La₂TiVO₆ (P2₁/c, monoclinic), (211) facet by r2SCAN meta-GGA → work function 2.92 eV
Ra₂CrTaO₆ (Fm3̄m, cubic) by r2SCAN+U shifted to the HSE06 gap → onset of direct absorption at 10 per μm 5.32 eV, direct absorption at 589 nm 0.00 per μm, efficiency of an ideal solar cell 0.5 μm thick by direct absorption 0.0 %